| compound | space group | method | result |
|---|---|---|---|
| Al4AuCa4Ge4Pd3 | R3m, No. 160 | GGA-PBEsol | unit-cell volume (hexagonal axes) 992.6 Å³; number of formula units Z 3 |
| MgBeSi2As4 | I-4 | GGA-PBEsol | unit-cell volume (Z = 2) 335.9 Å³ |